MACE-MPA-0 (machine-learned potential) predicts that Pt substituting for Cu in VAu6Cu (space group Pmmm) (1 in 4) has a substitution energy of 0.07 eV. DFT-HSE06 gives Pb substituting for Bi in Zr2BiAs (space group P63/mmc) (1 in 8) a substitution energy of 0.77 eV. SevenNet-0 (machine-learned potential) predicts that Ni substituting for Ru in RuCoCuAl (space group F-43m) (1 in 8) has a substitution energy of -0.99 eV. mBEEF predicts that an Al substitutional on In (AlIn) in Y6PtIn2 (space group P-62m) (1/6 substitution) has a substitution energy of 0.51 eV. DFT-r2SCAN gives a Ge substitutional on Si (GeSi) in CaFe2Si2 (space group I4/mmm) (1/10 substitution) a substitution energy of 0.16 eV. MS1 predicts that a Se substitutional on O (SeO) (3-fold site) in K2Li2RhO4 (space group C2/m) (1/16 substitution) (remark: doubtful: it includes the strain energy of another functional's geometry) has a substitution energy of 2.83 eV. DFT-PBEsol gives Cu substituting for Co in Heusler TiCo2Al (space group Fm-3m) (1 in 16) a substitution energy of 0.80 eV. SCAN gives a Mg substitutional on Cr (MgCr) (4-fold site) in Cr23C6 (space group Fm-3m) (1/23 substitution) (remark: doubtful: it includes the strain energy of another functional's geometry) a substitution energy of 1.54 eV. DFT-PBEsol predicts that a Sb substitutional on Ta (SbTa) (site 1 of 3) in Ta2S3 (space group P6322) (1/24 substitution) has a substitution energy of 4.14 eV. r2SCAN+rVV10 predicts that a Br substitutional on Cl (BrCl) (next to 1 Mn) in Rb2MnCl4 (space group I4/mmm) (1/16 substitution) (remark: doubtful: it includes the strain energy of another functional's geometry) has a substitution energy of 0.31 eV. SCAN+rVV10 predicts that a Cl substitutional on O (ClO) in NiC4N2H8O4 (space group C2/m) (1/8 substitution) (remark: doubtful: it includes the strain energy of another functional's geometry) has a substitution energy of 3.09 eV. DFT-PBEsol gives a Br substitutional on S (BrS) (site 3 of 3) in La3AgSnS7 (space group P63) (1/28 substitution) a substitution energy of 0.89 eV. TM gives Sn substituting for Pd in HfPd2Te6 (space group P-3m1) (1 in 8) (remark: doubtful: it includes the strain energy of another functional's geometry) a substitution energy of 0.39 eV. WC gives a Pb substitutional on Li (PbLi) in LiIO3 (space group P3) (1/6 substitution) (remark: doubtful: it includes the strain energy of another functional's geometry) a substitution energy of 4.07 eV. vdW-DF-cx gives a Cr substitutional on Mn (CrMn) in MnGa2Se4 (space group I-4) (1/5 substitution) (remark: doubtful: it includes the strain energy of another functional's geometry) a substitution energy of 0.89 eV. MACE-MPA-0 (machine-learned potential) predicts that a Ce substitutional on Nd (CeNd) in NdBi2O4I (space group P4/mmm) (1/4 substitution) has a substitution energy of -0.61 eV.